Simulation summary

Within r2SCAN+rVV10 with HSE06 band edges, the TaB<sub>2</sub>(10-12)/ScN(100) interface (remark: this method failed a lab check: a barrier's change between two metals on one substrate) is found to have an E<sub>c</sub> − E<sub>F</sub> at the interface of 0.109 eV and an E<sub>F</sub> − E<sub>v</sub> at the interface of 0.814 eV.
Within r2SCAN+rVV10 with HSE06 band edges, the body-centered cubic W(100)/BaO(100) interface, lattice match 2 (remark: this method failed a lab check: a barrier's change between two metals on one substrate) is found to have an E<sub>c</sub> − E<sub>F</sub> at the interface of 0.0916 eV and an E<sub>F</sub> − E<sub>v</sub> at the interface of 3.14 eV.
Nb3Ge on O-terminated diamond(111) was studied in r2SCAN with HSE06 band edges (remark: this method failed its lab check), where its E<sub>c</sub> − E<sub>F</sub> at the interface equals 3.65 eV and its E<sub>F</sub> − E<sub>v</sub> at the interface equals 1.65 eV.
the TiC(100)/ScAlN<sub>2</sub>(100) [wurtzite (11-20)] interface was studied in r2SCAN+rVV10 with HSE06 band edges (remark: this method failed a lab check: a barrier's change between two metals on one substrate), where its E<sub>c</sub> − E<sub>F</sub> at the interface equals 2.06 eV and its E<sub>F</sub> − E<sub>v</sub> at the interface equals 2.15 eV.
Within r2SCAN+rVV10 with HSE06 band edges, the Nb<sub>3</sub>Si<sub>2</sub>(100)/HoAuSn(110) interface (remark: this method failed a lab check: a barrier's change between two metals on one substrate; 4f levels left out) is found to have an E<sub>c</sub> − E<sub>F</sub> at the interface of 0.12 eV and an E<sub>F</sub> − E<sub>v</sub> at the interface of -0.08 eV.
Pm-3m ErMg(100) on P-43n Ag3PO4(100) was studied in r2SCAN+rVV10 with HSE06 band edges (remark: this method failed a lab check: a barrier's change between two metals on one substrate; 4f levels left out), where its E<sub>c</sub> − E<sub>F</sub> at the interface equals 0.22 eV and its E<sub>F</sub> − E<sub>v</sub> at the interface equals 1.54 eV.
a film of ErSb on β-Ga<sub>2</sub>O<sub>3</sub>(100) was studied in r2SCAN with HSE06 band edges (remark: this method failed its lab check; 4f levels left out), where its E<sub>c</sub> − E<sub>F</sub> at the interface equals 0.20 eV and its E<sub>F</sub> − E<sub>v</sub> at the interface equals 3.98 eV.
a film of Sc(0001) on ThO<sub>2</sub>(111) was studied in r2SCAN+rVV10 with HSE06 band edges, where its E<sub>c</sub> − E<sub>F</sub> at the interface equals 1.29 eV.
Within r2SCAN+rVV10 with HSE06 band edges, the Pb(100)/PrOCl(001) interface (remark: this method failed a lab check: a barrier's change between two metals on one substrate; 4f levels left out) is found to have an E<sub>c</sub> − E<sub>F</sub> at the interface of 1.68 eV and an E<sub>F</sub> − E<sub>v</sub> at the interface of 4.21 eV.
monolayer MoSi2N4 on Cu(100) was studied in r2SCAN+rVV10 with HSE06 band edges (remark: this method failed a lab check: a barrier's change between two contacts, against spectra), where its E<sub>c</sub> − E<sub>F</sub> at the interface equals 0.118 eV and its E<sub>F</sub> − E<sub>v</sub> at the interface equals 2.259 eV.
Within r2SCAN+rVV10 with HSE06 band edges, Zn(0001) on SrMoO4(112) (scheelite structure) is found to have an E<sub>c</sub> − E<sub>F</sub> at the interface of 1.09 eV.
Within r2SCAN+rVV10 with HSE06 band edges, P42/mnm CoGa3(001) on F-43m CdS(110) (remark: this method failed a lab check: a barrier's change between two metals on one substrate) is found to have an E<sub>c</sub> − E<sub>F</sub> at the interface of -0.05 eV and an E<sub>F</sub> − E<sub>v</sub> at the interface of 2.16 eV.
a film of ScNi on β-Ga<sub>2</sub>O<sub>3</sub>(001) was studied in r2SCAN with HSE06 band edges (remark: this method failed its lab check), where its E<sub>c</sub> − E<sub>F</sub> at the interface equals -0.08 eV and its E<sub>F</sub> − E<sub>v</sub> at the interface equals 4.27 eV.
the Zr(10-10)/4H SiC(11-20) interface was studied in r2SCAN+rVV10 with HSE06 band edges (remark: this method failed a lab check: a barrier's change between two metals on one substrate), where its E<sub>c</sub> − E<sub>F</sub> at the interface equals 1.55 eV and its E<sub>F</sub> − E<sub>v</sub> at the interface equals 1.59 eV.
a film of VNi<sub>2</sub>Ga on AlGaN<sub>2</sub>(000-1) was studied in r2SCAN with HSE06 band edges (remark: this method failed its lab check), where its E<sub>c</sub> − E<sub>F</sub> at the interface equals 2.61 eV and its E<sub>F</sub> − E<sub>v</sub> at the interface equals 1.57 eV.
the Cu(110)/RbCaF<sub>3</sub>(110) interface was studied in r2SCAN+rVV10 with HSE06 band edges (remark: this method failed a lab check: a barrier's change between two metals on one substrate), where its E<sub>c</sub> − E<sub>F</sub> at the interface equals 2.92 eV and its E<sub>F</sub> − E<sub>v</sub> at the interface equals 5.80 eV.
Within r2SCAN with HSE06 band edges, a film of ZrCu<sub>5</sub> on GaN(000-1) (remark: this method failed its lab check) is found to have an E<sub>c</sub> − E<sub>F</sub> at the interface of 0.45 eV and an E<sub>F</sub> − E<sub>v</sub> at the interface of 2.71 eV.
the V<sub>2</sub>C(010)/ZnO(10-10) interface was studied in r2SCAN+rVV10 with HSE06 band edges (remark: this method failed a lab check: a barrier's change between two metals on one substrate), where its E<sub>c</sub> − E<sub>F</sub> at the interface equals -0.19 eV and its E<sub>F</sub> − E<sub>v</sub> at the interface equals 2.71 eV.
Within r2SCAN+rVV10 with HSE06 band edges, the PtGe<sub>2</sub>(101)/BaO(100) interface (remark: this method failed a lab check: a barrier's change between two metals on one substrate) is found to have an E<sub>c</sub> − E<sub>F</sub> at the interface of 0.943 eV and an E<sub>F</sub> − E<sub>v</sub> at the interface of 2.28 eV.
Within r2SCAN+rVV10 with HSE06 band edges, the RhSi(100)/RbIO<sub>3</sub>(11-20) interface, lattice match 2 (remark: this method failed a lab check: a barrier's change between two metals on one substrate) is found to have an E<sub>c</sub> − E<sub>F</sub> at the interface of 1.19 eV and an E<sub>F</sub> − E<sub>v</sub> at the interface of 2.40 eV.
Within r2SCAN with HSE06 band edges, a film of NbRh on AlN(0001) (remark: this method failed its lab check) is found to have an E<sub>c</sub> − E<sub>F</sub> at the interface of 2.87 eV and an E<sub>F</sub> − E<sub>v</sub> at the interface of 2.73 eV.
a film of Cd on Ge(001) was studied in r2SCAN with HSE06 band edges, where its E<sub>c</sub> − E<sub>F</sub> at the interface equals 0.71 eV and its E<sub>F</sub> − E<sub>v</sub> at the interface equals -0.06 eV.
Within r2SCAN with hybrid band edges, the interface between a-Si<sub>0.7</sub>Sn<sub>0.3</sub>O<sub>2</sub> and GaN (remark: a learned potential made the glass; this method failed a lab check: barrier for electrons) is found to have a conduction-band offset ΔE<sub>c</sub> (Si<sub>0.7</sub>Sn<sub>0.3</sub>O<sub>2</sub> relative to GaN) of 1.049 eV.
the AuZn(100)/tetragonal BaTiO<sub>3</sub>(100) interface was studied in r2SCAN+rVV10 with HSE06 band edges (remark: this method failed a lab check: a barrier's change between two metals on one substrate), where its E<sub>c</sub> − E<sub>F</sub> at the interface equals 0.0800 eV and its E<sub>F</sub> − E<sub>v</sub> at the interface equals 3.20 eV.